According to r2SCAN, the magnesium iridium silicide MgIr₂Si (#123) has a nearest neighbours (Ir–Si) of 2.49 Å and a nearest neighbours (Mg–Ir) of 2.80 Å.